DFT results

CdSnAs2 (space group P-4m2, #115) was studied in r2SCAN, where its cell volume per atom equals 28 A^3/atom.